Simulation summary

- tetragonal CoPt2Ni (P4/mmm): r2SCAN+SOC total magnetic moment 3.81 μB/formula unit
- Y2AsTe (R-3m): r2SCAN+rVV10 total magnetic moment 0.00 μB/formula unit
- EuLu2O4 (Cmcm): r²SCAN total magnetic moment 0.00 μB/formula unit
- orthorhombic SrCdZnO3 (Cmcm): r²SCAN total magnetic moment 0.00 μB/formula unit
- triclinic K2Si4O9 (P-1): HSE total magnetic moment 0.00 μB/formula unit
- monoclinic MnGa4O8 (C2/m): r²SCAN (remark: the magnetic order is undecided) total magnetic moment 3.00 μB/formula unit
- WFe2 (P63/mmc): r²SCAN total magnetic moment 5.19 μB/formula unit
- monoclinic Li2TiO3 (C2/c): r2SCAN+U total magnetic moment 0.00 μB/formula unit
- rock-salt NbC (Fm-3m): vdW-DF2 total magnetic moment 0.00 μB/formula unit
- trigonal CuCl2 (P-3m1): r2SCAN+D3(BJ) (remark: another spin order may be lower) total magnetic moment 1.00 μB/formula unit
- orthorhombic Ru2CoCu (Pmm2): LDA (remark: another spin order may be lower) total magnetic moment 1.56 μB/formula unit
- rhombohedral HoAgO2 (R-3m): r²SCAN (remark: 4f moments left out) total magnetic moment 0.00 μB/formula unit
- tetragonal LiGa2Al3 (P4/mmm): r²SCAN total magnetic moment 0.00 μB/formula unit
- tetragonal V2NiPd5 (I4/mmm): WC (remark: another spin order may be lower) total magnetic moment 2.40 μB/formula unit
- Ru2HfSi (Fm-3m): GGA-PBE total magnetic moment 0.00 μB/formula unit
- tetragonal MoO2: PW91 total magnetic moment 1.91 μB/formula unit
- cubic Sr2FeWO6 (Fm-3m): LAK (remark: another spin order may be lower) total magnetic moment 4.0 μB/formula unit
- tetragonal La3TiAl2O9 (P4/mmm): LDA total magnetic moment 0.00 μB/formula unit
- MnCo2Pt5Ni2 (P2/m): r²SCAN (remark: another spin order may be lower) total magnetic moment 11.78 μB/formula unit
- orthorhombic Ca3IrN3 (Cmcm): r²SCAN total magnetic moment 0.00 μB/formula unit
- trigonal Lu4O5S (P-3m1): rev-vdW-DF2 total magnetic moment 0.00 μB/formula unit
- TmCd3 (Pm-3m): GGA-PBEsol (remark: another spin order may be lower) total magnetic moment 1.23 μB/formula unit
- Zn2FeTi2Sb(PO4)6 (P1): r2SCAN+U (remark: the magnetic order is undecided) total magnetic moment 5.00 μB/formula unit
- tetragonal Li2ScAlO4 (I-4m2): r²SCAN total magnetic moment 0.00 μB/formula unit